* Ca₂IrH₅ (I4mm, #107): G₀W₀@r2SCAN (with r2SCAN's spin-orbit coupling added) computed spin-orbit-corrected G0W0 minimum direct gap 2.03 eV, computed difference between the direct and fundamental band gaps (G0W0+SOC) 0.00 eV
* TlCd2Se3 (P1): G₀W₀@r2SCAN (with r2SCAN's spin-orbit coupling added) computed spin-orbit-corrected G0W0 minimum direct gap 2.10 eV, computed difference between the direct and fundamental band gaps (G0W0+SOC) 0.07 eV
* galena (PbS) (Fm-3m): G₀W₀@r2SCAN (with r2SCAN's spin-orbit coupling added) computed spin-orbit-corrected G0W0 minimum direct gap 0.50 eV
* AgVF₆ (R3̄, #148): G₀W₀@r2SCAN (with r2SCAN's spin-orbit coupling added) computed spin-orbit-corrected G0W0 minimum direct gap 3.04 eV, computed difference between the direct and fundamental band gaps (G0W0+SOC) 0.00 eV
* beta-boron oxide (Cmc2₁, #36): G₀W₀@r2SCAN (without spin-orbit coupling, for such light atoms) computed spin-orbit-corrected G0W0 minimum direct gap 12.36 eV, computed difference between the direct and fundamental band gaps (G0W0+SOC) 0.27 eV
* HgAsO₃ (P3̄1m, #162): G₀W₀@r2SCAN (with r2SCAN's spin-orbit coupling added) computed spin-orbit-corrected G0W0 minimum direct gap 3.60 eV, computed difference between the direct and fundamental band gaps (G0W0+SOC) 0.24 eV
* Na₂PdSe₂ (Cmc2₁, #36): G₀W₀@r2SCAN (with r2SCAN's spin-orbit coupling added) computed spin-orbit-corrected G0W0 minimum direct gap 2.20 eV, computed difference between the direct and fundamental band gaps (G0W0+SOC) 0.46 eV
* Li₂SnGeO₄ (C2, #5): G₀W₀@r2SCAN (with r2SCAN's spin-orbit coupling added) computed spin-orbit-corrected G0W0 minimum direct gap 4.34 eV, computed difference between the direct and fundamental band gaps (G0W0+SOC) 0.00 eV
* 1T-Sc₂CCl₂: G₀W₀@r2SCAN computed spin-orbit-corrected G0W0 minimum direct gap 2.23 eV, computed difference between the direct and fundamental band gaps (G0W0+SOC) 0.28 eV
* antifluorite K2Se (Fm-3m): G₀W₀@r2SCAN (with r2SCAN's spin-orbit coupling added) computed spin-orbit-corrected G0W0 minimum direct gap 4.09 eV, computed difference between the direct and fundamental band gaps (G0W0+SOC) 0.09 eV
* TlAlO2 (R32): G₀W₀@r2SCAN (with r2SCAN's spin-orbit coupling added) computed spin-orbit-corrected G0W0 minimum direct gap 4.26 eV, computed difference between the direct and fundamental band gaps (G0W0+SOC) 0.31 eV
* Tl₂Cr₂O₇ (thallium dichromate) (C2/c, #15): G₀W₀@r2SCAN (with r2SCAN's spin-orbit coupling added) computed spin-orbit-corrected G0W0 minimum direct gap 3.65 eV, computed difference between the direct and fundamental band gaps (G0W0+SOC) 0.01 eV